DFT results

According to r2SCAN+DMFT at 600 K with no U on the anions, paramagnetic, at long wavelengths, Nb2V4O9 [P-1] has a DMFT refractive index n in the long-wavelength limit of 2.74.